1. Ba2AsSe3Br [Pnma], Se vacancy, site 8d at 0.21 0.0 0.42: r2SCAN+rVV10 with HSE06 band edges (remark: further charges may be stable) (2+/+) thermodynamic transition level above the valence band edge 0.59 eV, (2+/+) thermodynamic transition level below the conduction band edge 2.00 eV, (+/0) thermodynamic transition level above the valence band edge 0.92 eV, (+/0) thermodynamic transition level below the conduction band edge 1.67 eV
2. KCd(NO$_2$)$_3$ [R3, no. 146], hole carriers: r2SCAN+SOC Seebeck coefficient (1e+18 cm⁻³ doping, 300 K) 720 μV/K, Seebeck coefficient (1e+19 cm⁻³ doping, 300 K) 522 μV/K, Seebeck coefficient (1e+20 cm⁻³ doping, 300 K) 323 μV/K, Seebeck coefficient (1e+21 cm⁻³ doping, 300 K) 126 μV/K
3. Li$_3$Pb [Fm$\bar{3}$m, no. 225], at 3 GPa: DFT (r2SCAN) (remark: without LO-TO splitting) highest Γ-point phonon frequency 376 cm-1
4. amorphous Si45La36Ta19 oxide: a learned potential density 4.938 g cm⁻³, number density 67.885 atoms/nm³, average cation CN 5.521
5. SrGaAlS$_4$ [P4/nbm, no. 125], Mg at the Ga position (Mg$_\text{Ga}$), in the growth that favours it most: r2SCAN with HSE06 band edges (remark: further charges may be stable) E$_{form}$ (E$_F$ at midgap) 0.26 eV
6. Ti4AuInN2 [P-6m2]: DFT (PBEsol) second-order elastic constant C$_{33}$ 300.2 GPa, second-order elastic constant C$_{44}$ 87.65 GPa, Poisson's ratio (Hill) 0.276, longitudinal acoustic velocity (polycrystalline average) 5.960 km s⁻¹, v$_t$ (polycrystal) 3.316 km s⁻¹, Θ$_D$ (elastic) 461.4 K
7. amorphous As18Se63Te19: r2SCAN with HSE06's shift (remark: a learned potential made the glass) refractive index at 1550 nm 3.118
8. AuCu3-type TmIn$_3$(100) on a tetragonal NbP(001) substrate: r2SCAN+rVV10 minimum atom–atom distance between film and substrate 2.89 Å
9. Sr$_3$Sc$_3$Sb$_4$ [C2/m, no. 12]: DFT (r2SCAN) (remark: the magnetic order is undecided) net magnetization 0.10 Bohr magnetons per atom
10. Ba3YInSb4 [Pnnm]: DFT (r2SCAN) theoretical energy gap 0.62 eV
11. Sc$_4$As$_3$Se [Cmmm, no. 65]: PET-MAD-S 1.6 (machine-learned potential) lowest q = 0 optical phonon frequency ν$_{opt}$ (minus sign if imaginary) 93.31 cm-1
12. (Al$_2$O$_3$)$_{0.68}$(Y$_2$O$_3$)$_{0.32}$ glass: r2SCAN+rVV10 (remark: a learned potential made the glass; this method failed its lab check; its conductivities tend to be low) κ$_{AF}$ at 100 K 0.465 W/mK, κ$_{AF}$ at 150 K 0.686 W/mK, κ$_{AF}$ at 200 K 0.852 W/mK, κ$_{AF}$ at 250 K 0.974 W/mK, κ$_{AF}$ at 400 K 1.18 W/mK, κ$_{AF}$ at 500 K 1.24 W/mK
13. Nb$_4$Co$_5$Bi$_5$ [I$\bar{4}$, no. 82]: r2SCAN+SOC spin-orbit-induced spin splitting in the valence band 22 meV, valence-band spin-splitting constant 0.18 eV Å, spin splitting of the conduction band 6 meV, k-linear conduction-band spin-splitting coefficient 0.16 eV Å
14. Cs2Ta2TeSSe4 [P1, no. 1], constrained to the Cs2V2TeSSe4 lattice: DFT (PBEsol) lowest q = 0 optical phonon frequency ν$_{opt}$ (minus sign if imaginary) 39.15 cm-1
15. HfSiO4 [I41/amd], F migration by the interstitial mechanism, zircon-type, charge +1: DFT (r2SCAN) ΔE$_m$ ([1 0 0] direction) 1.71 eV, upper bound for the barrier height of long-range 3-D migration 1.85 eV
16. NiMnSc2O6 [P21/c]: r2SCAN+U average on-site force constant of Ni 233 N/m, average on-site force constant of Mn 486 N/m, average on-site force constant of Sc 215 N/m, average on-site force constant of O 214 N/m
17. Zn$_2$PdO$_4$ [Imma, no. 74], n-type carriers: r2SCAN+SOC (remark: The undoped crystal's own electrons and holes change the coefficient by 10 μV/K or more up to 10¹⁸ per cm³ at 300 K, up to 10¹⁹ at 600 K and up to 10²⁰ at 900 K, and the second set's often at heavier doping and lower temperature too. Those values hang on the gap, and on giving electrons and holes the same relaxation time. r2SCAN usually makes a gap too narrow. HSE06 gives these bands a gap of 1.53 eV) peak relaxation-time-normalized power factor at 300 K with S at least 100 μV K⁻¹ in absolute value 15 ×10¹⁰ W/(m K² s)
18. LaTiCo [P4/nmm, no. 129]: DFT (r2SCAN) enthalpy of formation -0.10 eV/atom
19. Sc3Cu2Zn7 [R-3m]: DFT (r2SCAN) ħω_p (intraband, unscreened) 4.94 eV, minimum Drude plasma frequency over polarization directions 4.64 eV, lowest plasmon energy 12.85 eV, −ε′/ε″ (633 nm) 0.78, solar-weighted absorptance of an optically thick sample 35 %, luminous transmittance of a 10 nm thick film 46 %
20. lutetium titanate (Lu$_2$Ti$_2$O$_7$) [C2/m, no. 12], -3% uniaxial strain along [001]: HSE06+BSE (remark: doubtful) lowest direct exciton binding energy 1.078 eV, optical gap (lowest bright exciton) 4.691 eV, refractive index at 589 nm including excitonic effects 2.081
21. K$_3$LiCd$_2$H$_8$ [P$\bar{3}$m1, no. 164]: DFT (r2SCAN) enthalpy of formation -0.23 eV/atom
22. Cs$_2$NaUBr$_6$ [Fm$\bar{3}$m, no. 225]: r2SCAN+U number of electrons in occupied 5p states per Cs atom 6.0, VBM-referenced center of mass of the occupied Cs 5p partial DOS -9.16 eV, number of electrons in occupied 6d states per U atom 1.8, number of electrons in occupied 5f states per U atom 3.2, VBM-referenced center of mass of the occupied U 5f partial DOS -0.13 eV, number of electrons in occupied 4p states per Br atom 5.5
23. ZrTiFeAl3 [R3m]: DFT (LDA) enthalpy of formation -0.43 eV/atom
24. Li$_3$TbY$_2$S$_6$ [C2/m, no. 12]: DFT (r2SCAN) effective electron mass in the a direction 0.45 m_e, conduction-band effective mass along b 0.46 m_e, m$_e$* (⊥ ab) 0.56 m_e
25. ScAgZn$_4$ [P6/mmm, no. 191]: DFT (r2SCAN) enthalpy of formation -0.24 eV/atom
26. Mg2SnSiP4 [I-4], interstitial H, in the growth that favours it most: r2SCAN with HSE06 band edges E$_{form}$ (E$_F$ at midgap) 1.41 eV
27. Sr$_2$Ni(BO$_3$)$_2$ [C2/m, no. 12], at 300 K: r2SCAN+U lattice thermal conductivity along the a axis 4.0 W/mK, lattice contribution to the b-axis thermal conductivity 4.3 W/mK, κ$_L$ along c 3.5 W/mK
28. Ba$_2$CuIrO$_6$ [I4/mmm, no. 139]: DFT (r2SCAN) enthalpy of formation -1.79 eV/atom
29. Ca4Mg [Cc], neutral N interstitial, 30-atom cell: DFT (r2SCAN) largest displacement magnitude among host-lattice atoms 0.324 Å
30. Na2CrSiO4(CO3) [P2_1/m]: r2SCAN+U net magnetization 0.17 Bohr magnetons per atom
31. GaAlBAs$_3$ (010) [Cm, no. 8], 9.4 Å film: WC conduction band minimum below the vacuum level 4.26 eV
32. C7H8N2O4S [P-1]: r2SCAN+rVV10 second-order elastic constant C$_{11}$ 17.9 GPa, second-order elastic constant C$_{12}$ 8.4 GPa, second-order elastic constant C$_{13}$ 11.6 GPa, second-order elastic constant C$_{22}$ 38.9 GPa, second-order elastic constant C$_{23}$ 8.0 GPa, second-order elastic constant C$_{33}$ 27.2 GPa